{"compound": "Fe₂TeSe₆", "space_group": "P4₂/mnm", "method": "r2SCAN meta-GGA", "net moment [μB per atom]": 0.7}
{"compound": "NbV₅W₄", "space_group": "P4/mmm", "system": "(110) face, 4.3 Å thick", "method": "PET-OMAD-S (machine-learned potential)", "surface energy [J/m²]": 2.8}
{"compound": "Sr₂Ir₃PtSi₄", "space_group": "P4̄m2", "method": "r2SCAN meta-GGA", "field gradient Vzz (Sr) [×10²¹ V/m²]": 2.86, "field gradient's asymmetry (Sr)": 0.17, "quadrupole coupling size (Sr) [MHz]": 21.1, "highest NQR line (Sr) [MHz]": 3.51}
{"compound": "C₈H₁₆N₂O₆", "space_group": "P2₁/c", "method": "r2SCAN meta-GGA", "r2SCAN gap without the coupling [eV]": 3.42}
{"compound": "YZrSn", "space_group": "P4/nmm", "method": "r2SCAN meta-GGA", "nearest neighbours (Zr–Sn) [Å]": 3.10, "nearest neighbours (Zr–Zr) [Å]": 3.10, "nearest neighbours (Y–Sn) [Å]": 3.15}
{"compound": "CaAgGa", "space_group": "C2/m", "method": "r2SCAN meta-GGA", "remark": "metallic, and in good metals electrons carry most of the heat", "bulk over shear modulus": 2.06, "longitudinal sound speed [km/s]": 4.12, "transverse sound speed [km/s]": 2.24, "mean sound speed [km/s]": 2.50, "Debye temperature [K]": 265, "minimum lattice thermal conductivity [W/(m K)]": 0.61}
{"compound": "NaZnZr₂F₁₁", "space_group": "C2/m", "method": "r2SCAN meta-GGA", "theoretical band gap [eV]": 6.4}
{"compound": "Ca₅Ga₆O₁₄", "space_group": "Cmc2₁", "method": "r2SCAN meta-GGA", "remark": "signs depend on the cell's orientation", "electrons' part of the Pockels coefficient (r42) [pm/V]": -0.03, "electrons' part of the Pockels coefficient (r13) [pm/V]": 0.02, "electrons' part of the Pockels coefficient (r51) [pm/V]": 0.02, "electrons' part of the Pockels coefficient (r33) [pm/V]": 0.02, "electrons' part of the Pockels coefficient (r23) [pm/V]": -0.03}
{"compound": "CuAu-ordered GaAlAs₂", "space_group": "P4̄m2", "system": "Ga 2p XPS peak, reference: gallium, in space group 64", "method": "r2SCAN meta-GGA", "binding energy from the valence band top [eV]": 1116.49, "binding energy shift [eV]": 0.09, "initial state part of the shift [eV]": -0.53, "screening part of the shift [eV]": 0.62}
{"compound": "HfZrRh₂", "space_group": "Amm2", "method": "r2SCAN meta-GGA", "unscreened plasma energy of free electrons [eV]": 4.28, "least unscreened plasma energy over polarisations [eV]": 3.34, "lowest plasmon [eV]": 13.85, "sunlight absorbed by an opaque piece [%]": 43, "daylight through a 10 nm film [%]": 22, "width of hyperbolic range [eV]": 0.00}
{"compound": "Ga₃AlSbAs₃", "space_group": "Amm2", "method": "MACE-MPA-0 (machine-learned potential)", "longitudinal speed of sound in a polycrystal [km/s]": 4.435, "transverse speed of sound in a polycrystal [km/s]": 2.415, "elastic Debye temperature [K]": 273.9}
{"compound": "MgCd₃Te₄", "space_group": "Amm2", "method": "r²SCAN+rVV10 and r²SCAN", "electron Frohlich coupling": 0.375, "electron polaron binding [meV]": 8.4, "electron polaron mass [m_e]": 0.13, "hole Frohlich coupling": 0.829, "hole polaron binding [meV]": 19, "mean longitudinal polar phonon [meV]": 22}
{"compound": "C₁₀H₁₂F₄I₂N₂O₂", "space_group": "P2₁/c", "method": "r²SCAN+rVV10", "volume [Å³ per atom]": 11}
{"compound": "YRhSi", "space_group": "P4/nmm", "method": "r2SCAN meta-GGA", "wavelength (dip in reflectance) [nm]": 480, "reflectance (dip in reflectance) [%]": 42}
{"compound": "Ba5(BO3)3Cl", "space_group": "C2221", "method": "r2SCAN meta-GGA", "gap slope with pressure [meV/GPa]": 41.4, "theoretical gap slope with log volume [eV]": -2.78, "theoretical least direct gap slope with log volume [eV]": -3.17, "hydrostatic bulk modulus [GPa]": 67.1}
{"compound": "SrSnTe₂", "space_group": "P4/mmm", "system": "conduction electrons", "method": "r²SCAN+SOC", "remark": "The undoped crystal's own electrons and holes change the coefficient by 10 μV/K or more up to 10¹⁸ per cm³ at 600 K and up to 10¹⁹ at 900 K, and the second set's often at heavier doping and lower temperature too. Those values hang on the gap, and on giving electrons and holes the same relaxation time. r2SCAN usually makes a gap too narrow. HSE06 gives these bands a gap of 0.50 eV", "Seebeck coefficient at 600 K (doping 1e+18 per cm³) [μV/K]": -348, "Seebeck coefficient at 600 K (doping 1e+19 per cm³) [μV/K]": -245, "Seebeck coefficient at 600 K (doping 1e+20 per cm³) [μV/K]": -147, "Seebeck coefficient at 600 K (doping 1e+21 per cm³) [μV/K]": -89}
{"compound": "TaNb₂W", "space_group": "P2/m", "method": "r2SCAN meta-GGA", "states at Fermi level with spin-orbit coupling [per eV per atom]": 1.04, "cohesive energy with spin-orbit coupling [eV/atom]": 6.97}
{"compound": "Ta2TeSe2", "space_group": "P21/m", "method": "r2SCAN meta-GGA", "electrons per atom (filled shells, Se 4p)": 4.3, "band centre from the Fermi level (filled shells, Se 4p) [eV]": -4.11}
{"compound": "Ge₃WN₆", "space_group": "Pm", "method": "r2SCAN meta-GGA", "net moment [μB per atom]": 0.0}
{"compound": "Ca₂Sn₃O₈", "space_group": "C2/m", "system": "+1% uniaxial deformation along [010]", "method": "r2SCAN meta-GGA", "lattice constant a [Å]": 11.35, "lattice constant b [Å]": 6.413, "lattice constant c [Å]": 5.314, "density [g/cm³]": 5.182, "mean distance to the nearest neighbour [Å]": 2.098, "shortest distance from Sn to its first shell of neighbours [Å]": 2.044}
{"compound": "Sc₂ZrIn", "space_group": "P4/mmm", "method": "HSE12s", "remark": "without LO-TO splitting", "top optical phonon [cm⁻¹]": 213}
{"compound": "MgGeTeO₆", "space_group": "P3̄1c", "system": "Sb_Ge defect, chemical potentials set by the host's decomposition products", "method": "r²SCAN with HSE06 band edges", "remark": "further charges may be stable", "formation energy with Fermi level at valence band top (charge +1) [eV]": -1.92, "formation energy with Fermi level at valence band top (charge -1) [eV]": 7.14}
{"compound": "Y5Ir4Sn", "space_group": "P4/mmm", "method": "r2SCAN meta-GGA", "states at the Fermi level per eV per atom of its element (Y 4d)": 0.23, "states at the Fermi level per eV per atom of its element (Ir 5d)": 0.31, "states at the Fermi level per eV per atom of its element (Sn 5s)": 0.048, "states at the Fermi level per eV per atom of its element (Sn 5p)": 0.28}
{"compound": "Mn2Fe", "space_group": "C2/c", "system": "(20-1) surface, ending in Mn over Fe, Mn and Mn", "method": "r2SCAN meta-GGA", "surface energy [J/m²]": 2.1}